Simulation summary

compound; space group; functional; result
Mg3TaS4; Cmmm; r2SCAN; "unit cell volume 270.3 Å³; number of formula units Z 2"
Si3C; #31; PET-OMAD-S (machine-learned potential); "cell volume 116.8 Å³; number of formula units Z 2"